{"compound": "ordered Mg0.25Cd0.75Te", "space_group": "Amm2", "system": "Li_Cd center, Wyckoff position 4e (0.5, 0.25, 0.25), at the chemical potential limit most favorable to the defect", "method": "r2SCAN+rVV10 with HSE06 band edges", "formation energy (EF = Eg/2) [eV]": 0.22}